DFT results

r²SCAN gives AuInPtSc (F-43m) a unit-cell volume of 293.1 Å³ and a number of atoms in the cell of 16. N12 gives AlNaSe4Zn2 (Ama2) a unit-cell volume of 779.4 Å³ and a number of formula units Z of 4. PET-MAD-S 1.6 (machine-learned potential) gives Cl6CsNb (R-3m) a unit-cell volume (hexagonal axes, Z = 3) of 768.2 Å³. GGA-PBEsol gives In2Pu (Cmmm) (remark: not the ground state) a unit-cell volume (6 atoms) of 141.0 Å³. PET-MAD-S 1.6 (machine-learned potential) predicts that TaVB2 (Pm) has a unit-cell volume of 40.72 Å³ and a number of atoms in the cell of 4. r²SCAN+rVV10 predicts that S2SeZn3 (Cc) has a unit-cell volume of 487.9 Å³ and a number of atoms in the cell of 24. HSE predicts that SrAu4Bi4 (I4/m) has a unit-cell volume (18 atoms) of 495.3 Å³. r²SCAN predicts that CuZr4 (I4/m) has a unit-cell volume of 208.3 Å³ and a number of atoms in the cell of 10. PET-OMAD-S (machine-learned potential) gives CSi2 (P3m1) a unit-cell volume of 76.71 Å³ and a number of atoms in the cell of 6. optB88-vdW gives BrI5TiZr (Cm) a unit-cell volume of 574.5 Å³, a number of formula units Z of 2 and a volume per atom of 35.91 Å³. vdW-DF3-opt2 gives GaNTi2 (P63/mmc) a unit-cell volume of 102.8 Å³ and a number of atoms in the cell of 8. r²SCAN gives scheelite-type CaMoO4 (I41/a) a unit-cell volume of 310.8 Å³ and a number of atoms in the cell of 24.